First-principles data

Compound  Symmetry  Case  Theory  Result
SnGa$_{6}$  No. 125  Sn-119 Mossbauer data  r2SCAN  δ$_{IS}$ (Sn, rel. to CaSnO$_{3}$ or SnO$_{2}$) 3.14 mm/s; quadrupole splitting (QS) at the Sn site 0.10 mm/s
SnCu$_{2}$F$_{8}$  No. 12  Sn-119 Mossbauer data  r2SCAN  δ$_{IS}$ (Sn, rel. to CaSnO$_{3}$ or SnO$_{2}$) -0.31 mm/s; quadrupole splitting (QS) at the Sn site -0.47 mm/s; principal component of the electric field gradient at the tin site 5.66 ×10²¹ V/m²; electric field gradient asymmetry η at the tin nucleus 0.28
SnZnMg$_{14}$  No. 187  Sn-119 Mossbauer data  r2SCAN  δ$_{IS}$ (Sn, rel. to CaSnO$_{3}$ or SnO$_{2}$) 2.27 mm/s; quadrupole splitting (QS) at the Sn site -0.32 mm/s; principal component of the electric field gradient at the tin site 3.89 ×10²¹ V/m²; electric field gradient asymmetry η at the tin nucleus 0.00
SnMgSr$_{2}$O$_{5}$  No. 36  Sn-119 Mossbauer data  r2SCAN  δ$_{IS}$ (Sn, rel. to CaSnO$_{3}$ or SnO$_{2}$) 0.33 mm/s; quadrupole splitting (QS) at the Sn site -1.07 mm/s; principal component of the electric field gradient at the tin site 11.4 ×10²¹ V/m²; electric field gradient asymmetry η at the tin nucleus 0.94
Sc3Rh2PdSn3  P-62m  119Sn Mössbauer spectrum  r2SCAN  δ$_{IS}$ (Sn, rel. to CaSnO$_{3}$ or SnO$_{2}$) 1.66 mm/s; quadrupole splitting (QS) at the Sn site -1.38 mm/s; principal component of the electric field gradient at the tin site 14.7 ×10²¹ V/m²; electric field gradient asymmetry η at the tin nucleus 0.91
SnBaO$_{3}$  No. 14  Sn-119 Mossbauer data  r2SCAN  δ$_{IS}$ (Sn, rel. to CaSnO$_{3}$ or SnO$_{2}$) 0.30 mm/s; quadrupole splitting (QS) at the Sn site 1.45 mm/s; principal component of the electric field gradient at the tin site -15.5 ×10²¹ V/m²; electric field gradient asymmetry η at the tin nucleus 0.91